Calculated properties

crystal	symmetry	method	⟨d⟩ from the Nb site to its 7 NNs [Å]
monoclinic Zr2TiNbSi4	Pm	r2SCAN	2.708